Calculated properties

When a (110)-oriented surface of lithium magnesium nitride (F-43m, no. 216) is calculated with RPBE, the Ead of H using RPBE is -0.91 eV. We ran RPBE on the (010) surface of Zn2TeS (Cm) and found that its Ead of H using RPBE is 1.67 eV. We ran RPBE on a (11-28)-oriented surface of WVSe2S2 (P-6m2, no. 187) and found that its Ead of H using RPBE is -0.65 eV. We ran RPBE on a (110)-oriented surface of ordered NiIn0.2Al0.8 (P4/mmm, no. 123) and found that its Ead of H using RPBE is -0.24 eV, its Ead of O using RPBE is -0.39 eV and its ΔE_H* − ΔE_O* (RPBE) is 0.14 eV.